DFT results

r²SCAN+rVV10 with HSE06 band edges run on W₀.₅Mo₀.₅S₂/PtSeTe van der Waals heterostructure (remark: this method failed a lab check: barrier for holes) finished: ΔE_v (PtSeTe relative to W0.5Mo0.5S2) = 1.15 eV
r²SCAN+rVV10 with HSE06 band edges run on MoSe2 on PtSTe (remark: this method failed a lab check: barrier for holes) finished: ΔE_v (PtSTe relative to MoSe₂) = 0.597 eV
r²SCAN+rVV10 with HSE06 band edges run on GeI₂/WSe₂ van der Waals heterostructure (remark: this method failed a lab check: barrier for holes) finished: ΔE_v (WSe₂ relative to GeI₂) = 1.02 eV
r²SCAN+rVV10 with HSE06 band edges run on MoSTe/BiITe van der Waals heterostructure (remark: this method failed a lab check: barrier for holes) finished: ΔE_v (BiITe relative to MoSTe) = -0.975 eV